Calculations on monoclinic ordered Ga$_{0.2}$Al$_{0.8}$N (space group P2$_{1}$) with r²SCAN yield a volume of 10.6 Å³/atom.

With r²SCAN, we obtain for hexagonal ordered Y$_{2}$CTe$_{0.5}$Se$_{0.5}$ (space group P$\bar{6}$m2) a volume of 21.4 Å³/atom.

Calculations on electron transport in orthorhombic Ge$_{2}$SiS$_{6}$ (space group Ibam) with HSE06 with spin–orbit coupling yield a Seebeck coefficient at 300 K (doping 1e+18 per cm³) of -551 μV/K, a Seebeck coefficient at 300 K (doping 1e+19 per cm³) of -356 μV/K, a Seebeck coefficient at 300 K (doping 1e+20 per cm³) of -179 μV/K and a Seebeck coefficient at 300 K (doping 1e+21 per cm³) of -43 μV/K.

With r²SCAN, we obtain for orthorhombic LaMn$_{6}$Al$_{6}$ (space group Imm2) a volume of 16.3 Å³/atom.

Calculations on Zn on an AlAs (110) substrate with r²SCAN yield an interface energy of 0.77 J/m².

With r²SCAN, we obtain for the (101) surface of FePd3 (space group I4/mmm) (ending in half a plane of Fe over Pd) a surface energy of 1.95 J/m2.

Calculations on monoclinic RbLaPtO$_{3}$ (space group C2/m) with r²SCAN yield a mean Bader basin volume (Rb) of 24.6 Å³, a mean Bader basin volume (La) of 18.4 Å³, a mean Bader basin volume (Pt) of 19.4 Å³ and a mean Bader basin volume (O) of 13.5 Å³.

With r2SCAN+rVV10, we obtain for monoclinic AcSbS$_{3}$ (space group P2$_{1}$/m) an electrons per atom (filled shells, S 3p) of 4.6 and a band centre from the valence band top (filled shells, S 3p) of -1.95 eV.

Calculations on C6H12CaN4O9S2 (space group P-1) with r2SCAN+rVV10 yield a bulk over shear modulus of 2.58, a longitudinal sound speed of 4.90 km/s, a transverse sound speed of 2.48 km/s, a mean sound speed of 2.78 km/s, a Debye temperature of 389 K and a minimum lattice thermal conductivity of 1.2 W/(m K).

Calculations on C2/c V2Se9(110) on Amm2 BaTiO3(100) with r2SCAN+rVV10 with HSE06 band edges yield a valence offset (film less substrate) of 1.30 eV and a conduction offset (film less substrate) of -0.68 eV.

Calculations on trigonal ordered W$_{0.75}$Mo$_{0.25}$Te$_{1.5}$Se$_{0.5}$ (space group P3m1) with HSE06 with spin–orbit coupling yield a undoped conductivity over relaxation time (300 K) of 0.0059 ×10¹⁸ per Ω m s, a undoped conductivity over relaxation time (600 K) of 0.23 ×10¹⁸ per Ω m s and a undoped conductivity over relaxation time (900 K) of 0.92 ×10¹⁸ per Ω m s.

With r2SCAN with HSE06 band edges, we obtain for the potassium vacancy in monoclinic KBaYSi$_{2}$O$_{7}$ (space group P2$_{1}$/c) (in the growth that favours it most) (remark: further charges may be stable) a formation energy with Fermi level at valence band top (charge 0) of 1.66 eV and a formation energy with Fermi level at valence band top (charge -1) of 3.05 eV.

With r2SCANh, we obtain for triclinic Pb$_{15}$Tm$_{8}$SnSb$_{8}$O$_{48}$ (space group P1) (remark: 4f levels left out) a calculated band gap with spin-orbit coupling of 3.33 eV.

Calculations on trigonal TmCrTeO$_{6}$ (space group P$\bar{3}$1c) (at 600 K) with r2SCAN+U yield a lattice thermal conductivity within one 100 nm grain (a) of 4.8 W/(m K), a lattice thermal conductivity within one 100 nm grain (b) of 4.8 W/(m K) and a lattice thermal conductivity within one 100 nm grain (c) of 3.9 W/(m K).

Calculations on orthorhombic Sc$_{2}$ZrN$_{3}$ (space group Immm) with r²SCAN yield a reflectance (450 nm) of 20 %, a reflectance (550 nm) of 3 %, a reflectance (633 nm) of 51 % and a reflectance (650 nm) of 63 %.

With r²SCAN, we obtain for ScCrRh4Ga2 (space group P4/mmm) an electrons per atom (filled shells, Ga 4s) of 1.2, a band centre from the Fermi level (filled shells, Ga 4s) of -7.33 eV, an electrons per atom (filled shells, Ga 4p) of 2.2 and a band centre from the Fermi level (filled shells, Ga 4p) of -3.83 eV.